| crystal | space group | system | method | result |
|---|---|---|---|---|
| Ca6Pt5Ag | Cmmm | - | DFT (r2SCAN) | calculated electronic band gap Eg with SOC included 0.00 eV |
| TbMnSb2 | P4/nmm, tetragonal | (001)-plane biaxial strain: +2.4%, cell clamped out of plane | DFT (r2SCAN) | magnetization M 1.53 μB/atom |